1. BaCaGa2Mg2 (space group P-3m1, no. 164): DFT (r2SCAN) enthalpy of formation -0.35 eV per atom